SnTe (space group R-3m), biaxially strained by +1.5% in the (0001) plane, cell otherwise fixed | rVV10 | lowest optical phonon frequency at Γ (imaginary shown as negative) 40.79 cm-1
L12 Pd<sub>3</sub>Sn, under biaxial strain of +2.4% in the (001) plane | AM05 | lowest optical phonon frequency at Γ (imaginary shown as negative) 95.24 cm-1